With r²SCAN shifted to the HSE06 gap, we obtain for antiperovskite Mg3SbN a RI (long-wavelength limit) of 3.18, an ε_∞ of 10.1, a refractive index at 589 nm of 3.64, a direct absorption edge (α = 1 μm⁻¹) of 1.58 eV, a theoretical onset energy in excess of the band gap E_g of 0.16 eV and a direct absorption edge (α = 10 μm⁻¹) of 2.47 eV.